Simulation summary

Crystal	Space group	Theory	Result
CuV2Te4	Fd-3m	r2SCAN+rVV10	spontaneous magnetization 0.24 T; spin polarization at the Fermi level 53 %
Ni3Cu	P6_3/mmc	r2SCAN	spontaneous magnetization 0.47 T; spin polarization at the Fermi level -59 %
Y2ScMg3	P4/mmm	r2SCAN	spontaneous magnetization 0.013 T; spin polarization at the Fermi level -14 %
Cs2AgMnSe4	Fddd	r2SCAN+rVV10	spontaneous magnetization 0.091 T; spin polarization at the Fermi level 84 %
Y5Mg4Zr	P4/mmm	r2SCAN	spontaneous magnetization 0.031 T; spin polarization at the Fermi level 10 %
EuScGe2O7	C2	r2SCAN	spontaneous magnetization 0.48 T
LaFeCN	P4/nmm	r2SCAN	spontaneous magnetization 0.44 T; spin polarization at the Fermi level 60 %
NiCd	Fd-3m	r2SCAN	spontaneous magnetization 0.18 T; spin polarization at the Fermi level -23 %
CrFe5	Cmmm	r2SCAN	spontaneous magnetization 1.71 T; spin polarization at the Fermi level -5 %
SrAgVTe3	P2_1/m	r2SCAN+rVV10	spontaneous magnetization 0.14 T; spin polarization at the Fermi level 88 %
Cs4PaO5	I4	r2SCAN+rVV10	spontaneous magnetization 0.049 T; spin polarization at the Fermi level -100 %
Cs2RhBr2F4	I4/mmm	r2SCAN+rVV10	spontaneous magnetization 0.056 T